MgZrIrIn (F-43m) by optB86b-vdW -> cell volume (Z = 4) 286.7 Å³
In2Ga2S3Se (P3m1, trigonal) by DFT-LDA -> unit cell volume 188.8 Å³, number of formula units Z 1
Tb10Mn13C18 (I-43m) by r2SCAN meta-GGA -> conventional cell volume (Z = 2) 1059 Å³
Co4Se3S5 (R3) by SevenNet-0 (machine-learned potential) -> volume of the conventional unit cell (hexagonal axes) 534.1 Å³, number of atoms in the cell 36, volume per atom 14.84 Å³
RuGe (Pm-3m) by r2SCAN meta-GGA -> unit cell volume (2 atoms) 27.28 Å³
ThTiSb (I4/mmm, tetragonal) by r²SCAN+rVV10 -> conventional cell volume 305.0 Å³, number of formula units Z 4
SrCaHfAlO6 (F-43m, cubic) by rVV10 -> conventional cell volume 497.5 Å³, number of formula units Z 4, volume per atom 12.44 Å³
CoCN2 (P63/mmc, hexagonal) by PET-OMAD-S (machine-learned potential) -> cell volume 68.35 Å³, number of formula units Z 2, volume per atom 8.544 Å³
Ba2Al3InO8 (P3, trigonal) by HSE06 hybrid DFT -> unit cell volume 223.0 Å³, number of formula units Z 1
Ge2Se3 (R-3m, rhombohedral) by r²SCAN+rVV10 -> unit cell volume (hexagonal axes, 15 atoms) 331.9 Å³
GaAl(PO4)2 (C2, monoclinic) by r2SCAN meta-GGA -> conventional cell volume 342.0 Å³, number of formula units Z 2, volume per atom 14.25 Å³
C9H10N6O9Zn (P-1, triclinic) by r²SCAN+rVV10 -> cell volume V (Z = 2) 686.0 Å³
TiS (P-6m2, hexagonal) by DFT (PBEsol) -> cell volume (Z = 1) 28.60 Å³
FeGaN2F6 (Ima2, orthorhombic) by r²SCAN+U -> volume of the unit cell (40 atoms) 539.2 Å³
HfCu2Si2 (Immm, orthorhombic) by r2SCAN meta-GGA -> unit cell volume 140.5 Å³, number of atoms in the cell 10
NaCrAs (P4/nmm, tetragonal) by r²SCAN+rVV10 -> cell volume (Z = 2) 115.7 Å³
Ca5Fe3O12 (P1, triclinic) by r2SCAN meta-GGA -> unit cell volume (20 atoms) 228.6 Å³
Ca3PbSe4 (Pmmm, orthorhombic) by r²SCAN+rVV10 -> cell volume V (Z = 1) 213.9 Å³
ScGa4AlAs6 (P3m1) by PET-OMAD-S (machine-learned potential) -> volume of the conventional unit cell 282.5 Å³, number of atoms in the cell 12, volume per atom 23.54 Å³
La3NbSb5 (P-62m, hexagonal) by r2SCAN meta-GGA -> cell volume V 506.3 Å³, number of formula units Z 2
CuAl2-type Cr2B by r2SCAN meta-GGA -> conventional cell volume 110.8 Å³, number of atoms in the cell 12
Sc2Be3P4 (P63mc, hexagonal) by r2SCAN meta-GGA -> volume of the conventional unit cell (Z = 2) 280.8 Å³, volume per atom 15.60 Å³
BiGaO2 (I-4m2) by r2SCAN meta-GGA -> unit cell volume (8 atoms) 134.7 Å³, volume per atom 16.84 Å³
AlTi4N3 (P63/mmc) by r²SCAN-L -> unit-cell volume (Z = 2) 179.8 Å³